Computed values

Ga4CaSr2 (Immm) | DFT (r2SCAN) | 4s-projected electron count per Ga site in the occupied bands: 1.2 | Ga 4s-band center vs. EF (occupied states): -6.16 eV | 4p-projected electron count per Ga site in the occupied bands: 2.7 | Ga 4p-band center vs. EF (occupied states): -1.85 eV
W7Ta (Im-3m) | DFT (r2SCAN) | mean linear expansion coefficient α at 1000 K: 4.5 10⁻⁶/K | mean linear expansion coefficient α at 1300 K: 4.5 10⁻⁶/K
boron subphosphide (R-3m), S at the P position | r2SCAN with HSE06 band edges | emission linewidth at 300 K for hole capture by the 0 charge state: 0.37 eV
Sn5MgTe6 (C2/m) | DFT (LDA) (remark: doubtful: it includes the strain energy of another functional's geometry) | heat of formation: -0.34 eV atom⁻¹
Al4PtCaGe2 (R-3m) | DFT (r2SCAN) | mean imaginary part of the interband dielectric function from 800 to 2500 nm: 14
Bi2PtFeZr2 (I-42d) | DFT (r2SCAN) | formation energy relative to the convex hull: 71 meV per atom | E_coh per atom: 4.89 eV atom⁻¹ | density ρ: 11.03 g/cc | formation enthalpy with spin-orbit coupling: -0.454 eV atom⁻¹
InRuMg2 (Imm2) | SCAN | calculated VBM–CBM gap: 0.00 eV
FeMnYO5 (Pbam) | r2SCAN+U shifted to the HSE06 gap | RI (long-wavelength limit): 2.26 | high-frequency dielectric constant: 5.10 | optical constant n at 589 nm: 2.37 | optical birefringence (λ → ∞): 0.163 | 589 nm birefringence: 0.207 | direct absorption onset at α = 1 μm⁻¹: 3.43 eV
rubidium hexachloroplatinate(IV) (Fm-3m), Pt self-interstitial, growth conditions giving the lowest defect formation energy | r2SCAN+rVV10 with HSE06 band edges (remark: further charges may be stable) | energy of defect formation with the Fermi level at the gap centre: 1.92 eV
CuMgY (C2/m) | DFT (r2SCAN) | shortest Cu–Cu bond length: 2.51 Å | shortest Mg–Cu bond length: 2.73 Å | shortest Y–Cu bond length: 2.93 Å
WIr3O8 (Immm) | DFT (PBEsol) (remark: without LO-TO splitting) | highest phonon wavenumber at q = 0 (without LO–TO splitting): 775 cm-1
Bi5Co2Hf4 (P2/m) | r2SCAN+rVV10 | heat of formation: -0.15 eV atom⁻¹